Simulation summary

Crystal & Symmetry & Theory & B0 [GPa] \\
\hline
Ba3MoN4 & No. 61 & DFT-r2SCAN & 50 \\
MgRh5In4 & No. 123 & DFT-r2SCAN & 161 \\